With DFT (r2SCAN), we obtain for Mg1 N4 Nb2 Sc1 (P2/m, No. 10) a compression modulus of 250 GPa.
Calculations on Cs1 Cu1 Te3 U1 (Cmcm, No. 63) with r²SCAN+rVV10 yield a compression modulus of 26 GPa.
With r²SCAN+U, we obtain for Cu7V6O19 (P-1) a compression modulus of 151 GPa.
With r²SCAN+U+rVV10, we obtain for Mo1 Ni1 O9 V2 (C2/m, No. 12) a compression modulus of 71 GPa.